ordered Ga0.5Al0.5P [Pmn2_1] / DFT (PBEsol) / cell volume V (8 atoms): 162.3 Å³
Ba2Rh5B4 [Fddd] / r2SCAN meta-GGA / cell volume (88 atoms): 1321 Å³